{"compound": "Ge4Ni4Pr3", "space_group": "Immm, orthorhombic", "method": "DFT-r2SCAN", "modulus of rigidity (G) [GPa]": 44, "Young's modulus [GPa]": 116}
{"compound": "Sn2Sb2Se5", "space_group": "Pnma", "method": "DFT-r2SCAN", "modulus of rigidity (G) [GPa]": 10, "Young's modulus [GPa]": 27}